{"formula": "Ti5Si3C", "sg": "P63/mcm", "xc": "r2SCAN meta-GGA", "superconducting Tc for a Coulomb pseudopotential of 0.10 [K]": 4.5, "superconducting Tc for a Coulomb pseudopotential of 0.16 [K]": 1.9}
{"formula": "CaMgAg", "sg": "Pnma", "xc": "r2SCAN meta-GGA", "superconducting Tc for a Coulomb pseudopotential of 0.10 [K]": 0.00, "superconducting Tc for a Coulomb pseudopotential of 0.16 [K]": 0.00}
{"formula": "CaAuBi", "sg": "F-43m", "xc": "PBEsol+SOC", "superconducting Tc for a Coulomb pseudopotential of 0.10 [K]": 0.00, "superconducting Tc for a Coulomb pseudopotential of 0.16 [K]": 0.00}
{"formula": "Ca2Pt3Zn", "sg": "R-3m", "xc": "PBEsol+SOC", "superconducting Tc for a Coulomb pseudopotential of 0.10 [K]": 0.00, "superconducting Tc for a Coulomb pseudopotential of 0.16 [K]": 0.00}
{"formula": "SrPd2As2", "sg": "I4/mmm", "xc": "r2SCAN meta-GGA", "superconducting Tc for a Coulomb pseudopotential of 0.10 [K]": 2.1, "superconducting Tc for a Coulomb pseudopotential of 0.16 [K]": 0.97}
{"formula": "Y3MgIn2", "sg": "Cmmm", "xc": "r2SCAN meta-GGA", "superconducting Tc for a Coulomb pseudopotential of 0.10 [K]": 0.00, "superconducting Tc for a Coulomb pseudopotential of 0.16 [K]": 0.00}
{"formula": "WMo3", "sg": "R-3m", "xc": "r2SCAN meta-GGA", "superconducting Tc for a Coulomb pseudopotential of 0.10 [K]": 0.65, "superconducting Tc for a Coulomb pseudopotential of 0.16 [K]": 0.00}
{"formula": "Cr", "sg": "Pm-3n", "xc": "r2SCAN meta-GGA", "superconducting Tc for a Coulomb pseudopotential of 0.10 [K]": 0.00, "superconducting Tc for a Coulomb pseudopotential of 0.16 [K]": 0.00}
{"formula": "Heusler YPd2Sn", "xc": "r2SCAN meta-GGA", "superconducting Tc for a Coulomb pseudopotential of 0.10 [K]": 6.9, "superconducting Tc for a Coulomb pseudopotential of 0.16 [K]": 5.5}
{"formula": "Nb3AlC2", "sg": "P6_3/mmc", "xc": "r2SCAN meta-GGA", "superconducting Tc for a Coulomb pseudopotential of 0.10 [K]": 1.3, "superconducting Tc for a Coulomb pseudopotential of 0.16 [K]": 0.18}
{"formula": "Nb", "sg": "Cccm", "xc": "r2SCAN meta-GGA", "superconducting Tc for a Coulomb pseudopotential of 0.10 [K]": 7.9, "superconducting Tc for a Coulomb pseudopotential of 0.16 [K]": 4.9}
{"formula": "SrRu2Ge2", "sg": "I4/mmm", "xc": "r2SCAN meta-GGA", "superconducting Tc for a Coulomb pseudopotential of 0.10 [K]": 0.00, "superconducting Tc for a Coulomb pseudopotential of 0.16 [K]": 0.00}